We ran r2SCAN+rVV10 on CeYbSe3 (Cmcm) and found that its magnetic moment is 0.00 μB/atom.
We ran r2SCAN+rVV10 on amorphous In55Ga45 oxide (remark: a learned potential made the glass) and found that its minimum thermal conductivity at 300 K (Cahill-Pohl model) is 0.97 W/mK, its κ<sub>min</sub> (Cahill-Pohl, high-T limit) is 1.1 W/mK, its P-wave velocity V<sub>P</sub> is 5.22 km/s and its transverse speed of sound is 2.65 km/s.
We ran r2SCAN meta-GGA on Pt<sub>6</sub>MnZr (P4/mmm) and found that its average QTAIM charge of Zr is 1.95 e, its average QTAIM charge of Mn is 1.11 e and its average QTAIM charge of Pt is -0.51 e.
We ran r2SCAN meta-GGA on amorphous Fe<sub>64</sub>B<sub>26</sub>Ni<sub>10</sub> (remark: a learned potential made the glass) and found that its specific heat capacity in the harmonic approximation at 100 K is 0.228 J/g·K, its specific heat capacity in the harmonic approximation at 150 K is 0.333 J/g·K, its specific heat capacity in the harmonic approximation at 200 K is 0.400 J/g·K, its specific heat capacity in the harmonic approximation at 250 K is 0.443 J/g·K, its specific heat capacity in the harmonic approximation at 300 K is 0.472 J/g·K and its specific heat capacity in the harmonic approximation at 400 K is 0.506 J/g·K.
We ran r2SCAN+U on Fe<sub>2</sub>Na<sub>3</sub>SbO<sub>6</sub> (C2/m) and found that its magnetic moment is 0.00 μB/atom.
When ordered Ge<sub>0.25</sub>Si<sub>0.75</sub>O<sub>2</sub> (Cmmm) is calculated with HSE06 hybrid DFT, the calculated E<sub>gap</sub> is 6.13 eV.
We ran r2SCAN+rVV10 on CdIn2GeAs4 (I-42m) and found that its root-mean-square displacement of cadmium along the c axis at 298 K is 0.132 angstrom, its u<sub>rms</sub> of Cd perpendicular to c at 298 K is 0.125 angstrom, its root-mean-square displacement of indium along the c axis at 298 K is 0.111 angstrom, its u<sub>rms</sub> of In perpendicular to c at 298 K is 0.111 angstrom, its root-mean-square displacement of germanium along the c axis at 298 K is 0.093 angstrom and its u<sub>rms</sub> of Ge perpendicular to c at 298 K is 0.097 angstrom.
We ran r2SCAN+rVV10 on monoclinic MnSb<sub>2</sub>S<sub>4</sub> (C2/m) and found that its formation enthalpy is -0.54 eV atom⁻¹.
When Al<sub>4</sub>C<sub>3</sub>(0001) grown on TiO<sub>2</sub>(110) [P4<sub>2</sub>/mnm] is calculated with r2SCAN+rVV10, the work of separation (WoS) is 0.94 J/m², the minimum distance across the interface d<sub>min</sub> is 1.91 angstrom and the interface dipole Δ is -0.90 eV.
When BiAs<sub>3</sub>Se<sub>6</sub> (P2<sub>1</sub>/m) is calculated with HSE06 hybrid DFT, the calculated E<sub>gap</sub> is 1.00 eV.
We ran PET-OMat-S+D3(BJ) (machine-learned potential) on ordered Ba<sub>0.5</sub>Ca<sub>0.5</sub>As (P-6m2) (-2% uniaxial strain along [1-100]) and found that its strain energy per atom is 1.393 meV atom⁻¹ and its uniaxial stress (+ tensile, − compressive) is -0.754 GPa.
We ran r2SCAN+rVV10 with HSE06 band edges on a film of Pt(100) on NaRhO<sub>2</sub>(10-14) (remark: this method failed a lab check: a barrier's change between two metals on one substrate) and found that its electron barrier height is 2.08 eV and its hole barrier height is 1.16 eV.